Q: What does r²SCAN give for Tl2AgF8 (space group #12)?
A: The total magnetic moment per atom is 0.00 μB/atom.